First-principles data

cubic Mo1 Nb2 Os1 (Fm-3m) by r²SCAN -> volume of the conventional unit cell 260.5 Å³, number of formula units Z 4